DFT results

When AlInTe3 (#9) is calculated with a learned potential, harmonic, on a structure that the potential relaxed and DFT didn't, the upper-to-lower edge frequency ratio of the lowest phonon band gap (machine-learning potential, 1 if no gap) is 1.17, the zero-point vibrational energy (ZPVE) from a machine-learning interatomic potential is 26.2 meV per atom and the harmonic lattice entropy at 298 K from ML force field phonons is 208.0 J/(mol K). When Cu8PtCo2 (#12) is calculated with PBEsol+DMFT, the Sommerfeld coefficient is 95.73 mJ/(mol K²). When InCo2Y (#51) is calculated with PBEsol+DMFT, the Sommerfeld coefficient is 56.36 mJ/(mol K²). We ran r²SCAN on Ga6Ir7Sc4 (#229) and found that its distance to the convex hull is 13 meV per atom, its cohesive energy Ec is 5.71 eV/atom, its density of states at the Fermi level is 0.36 per eV per atom, its band-structure Sommerfeld coefficient γ_band is 14.4 mJ/(mol K²), its ρ is 11.92 g/cc and its ΔHf (incl. SOC) is -0.817 eV/atom. When CuZn3S4 (#215) is calculated with PBEsol+DMFT, the Sommerfeld coefficient is 7.240 mJ/(mol K²). When silver tetraiodozincate (Ag2ZnI4) (#227) (element: Ag) is calculated with r2SCAN+rVV10, harmonic, the upper-to-lower edge frequency ratio of the lowest phonon band gap (r2SCAN, 1 if no gap) is 1.18, the zero-point energy (r2SCAN) is 14.7 meV per atom, the r²SCAN-calculated S_vib at 298 K is 373.8 J/(mol K), the average vibrational frequency of Ag (r2SCAN) is 55 cm-1, the Ag-sublattice mean force constant at the r2SCAN level is 25 N/m and the r2SCAN rms vibrational amplitude of Ag per Cartesian direction at 0 K is 0.062 Å. When NiPt7Sn8 (P-3m1) is calculated with PBEsol+DMFT, the Sommerfeld coefficient is 13.31 mJ/(mol K²). When AgZr2C (#166) is calculated with r²SCAN, the distance to the convex hull is 73 meV per atom, the cohesive energy Ec is 5.98 eV/atom, the density of states at the Fermi level is 0.61 per eV per atom, the band-structure Sommerfeld coefficient γ_band is 5.76 mJ/(mol K²) and the ρ is 7.21 g/cc. When Ni2RhCo3Al2 (#69) is calculated with PBEsol+DMFT, the Sommerfeld coefficient is 78.072 mJ/(mol K²). We ran r2SCAN+rVV10, harmonic, at constant volume on CdTeSe (#198) (element: Te) and found that its harmonic phonon specific heat Cph at 298 K using the r2SCAN functional is 72.9 J/(mol K). When CoFeScSi2 (#119) is calculated with r²SCAN, the distance to the convex hull is 51 meV per atom, the cohesive energy Ec is 5.14 eV/atom, the density of states at the Fermi level is 0.43 per eV per atom, the band-structure Sommerfeld coefficient γ_band is 5.05 mJ/(mol K²) and the ρ is 5.29 g/cc. We ran PBEsol+DMFT on MAX-phase V2CGe and found that its Sommerfeld coefficient is 8.128 mJ/(mol K²). In experiments on it, the Sommerfeld coefficient is 19 mJ/(mol K²) (MAX phase, low-temperature heat capacity). We ran r²SCAN on anti-NiAs-type niobium mononitride (NbN) (2.5 GPa) and found that its lowest optical phonon frequency at Γ (imaginary shown as negative) is 177.0 cm-1, its average linear thermal expansion coefficient at 300 K is 4.575 10⁻⁶/K, its in-plane (⊥ c) coefficient of linear thermal expansion at 300 K is 5.757 10⁻⁶/K, its linear thermal expansion coefficient parallel to the c axis at 300 K is 2.212 10⁻⁶/K, its Grüneisen coefficient at a temperature of 300 K is 1.637 and its Cp at 300 K is 37.10 J/(mol K). In the lab, NbN (fcc, Fm-3m) at ambient pressure shows a linear thermal expansion coefficient of 10.1 10⁻⁶/K. In the lab, NbN (phase not stated) at ambient pressure shows a linear thermal expansion coefficient of 10.1 10⁻⁶/K (293 to 543 K). In the lab, NbN (θ) at ambient pressure shows a heat capacity of 37.5 J/(mol K) (298.15 K). When Sr3MgIr2O9 (P-3m1) is calculated with r²SCAN, the distance to the convex hull is 11 meV per atom, the cohesive energy Ec is 5.28 eV/atom, the density of states at the Fermi level is 0.16 per eV per atom, the band-structure Sommerfeld coefficient γ_band is 5.5 mJ/(mol K²), the ρ is 7.34 g/cc and the ΔHf (incl. SOC) is -2.166 eV/atom. When ordered ScP0.5As0.5 (#166) is calculated with GGA-PBEsol, the S_298.15 is 52.72 J/(mol K). We ran r²SCAN on CdCoY2C (#123) and found that its distance to the convex hull is 27 meV per atom, its cohesive energy Ec is 4.69 eV/atom, its density of states at the Fermi level is 0.47 per eV per atom, its band-structure Sommerfeld coefficient γ_band is 5.55 mJ/(mol K²) and its ρ is 6.32 g/cc. We ran PBEsol+DMFT on VZnGa2 (I-4m2) and found that its Sommerfeld coefficient is 6.428 mJ/(mol K²). We ran PBEsol+DMFT on D019 SnTi3 ((0001)-plane biaxial strain: +1%) and found that its Sommerfeld coefficient is 15.936 mJ/(mol K²). We ran PBEsol+DMFT on B2 RuSc and found that its Sommerfeld coefficient is 4.208 mJ/(mol K²). We ran PBEsol+DMFT on Ga3RuCaLi (#160) ((0001)-plane biaxial strain: -0.75%) and found that its Sommerfeld coefficient is 12.180 mJ/(mol K²). We ran PBEsol+DMFT on the (100) surface of FeNbGe2 (P4/nmm) (5.4 Å film) and found that its Sommerfeld coefficient is 51.80 mJ/(mol K²). When OsB (P-6m2) is calculated with a learned potential, harmonic, at constant volume, without any electrons' part, on a structure that the potential relaxed and DFT didn't, the lattice specific heat Cv at 298 K (harmonic phonons, ML potential) is 36.2 J/(mol K). We ran r²SCAN on Mg9LaCa2 (#166) and found that its distance to the convex hull is 22 meV per atom, its cohesive energy Ec is 2.06 eV/atom, its density of states at the Fermi level is 0.65 per eV per atom, its band-structure Sommerfeld coefficient γ_band is 18.2 mJ/(mol K²) and its ρ is 2.22 g/cc. We ran r2SCAN+U on MgVC2O6 (#148) and found that its heat capacity at 50 K and constant volume is 11 J/(mol K), its heat capacity at 100 K and constant volume is 52 J/(mol K), its heat capacity at 200 K and constant volume is 114 J/(mol K), its heat capacity at 298 K and constant volume is 149 J/(mol K), its heat capacity at 600 K and constant volume is 204 J/(mol K) and its heat capacity at 1000 K and constant volume is 229 J/(mol K).